1. rhombohedral Ag3Cu3Te8V2 (space group R3m), temperature: 600, carriers: electrons, doping: 19: AMSET, without screening, in r2SCAN with spin-orbit coupling thermoelectric power from AMSET for 10¹⁹ electrons/cm³ at 600 K -625 uV/K
2. chalcopyrite CuGaTe2 (space group I-42d): AMSET without the carriers' screening of phonons (r2SCAN's bands fitted to HSE06's, with spin-orbit coupling) thermoelectric power from AMSET for 10¹⁹ electrons/cm³ at 600 K -283 uV/K, polar optical phonon scattering rate of electrons in the pure crystal at 600 K 24.0 per ps